- triclinic Mg2S2Cl3 in P-1, triclinic: r²SCAN unit-cell volume (28 atoms) 715.7 Å³
- MoP in Pnma: PBEsol unit-cell volume (Z = 4) 113.2 Å³
- monoclinic Pd5AuAg2 in P2/m, monoclinic: EAM (force field) unit-cell volume (Z = 1) 124.1 Å³
- tetragonal Ac2SeSBr2 in P-4m2, tetragonal: PET-OMat-S (machine-learned potential) unit-cell volume (6 atoms) 201.1 Å³
- monoclinic Cu2GeSe3 in Cc, monoclinic: r²SCAN unit-cell volume (24 atoms) 517.4 Å³, volume per atom 21.56 Å³
- CaY3Au2 in Pmc21: r²SCAN unit-cell volume 322.8 Å³, number of formula units Z 2
- cubic Pd5AuSe8 in F-43m, cubic: r²SCAN unit-cell volume 1200 Å³, number of atoms in the cell 56
- monoclinic MgSb4O9 in P2/c, monoclinic: HSE06 unit-cell volume 370.7 Å³, number of atoms in the cell 28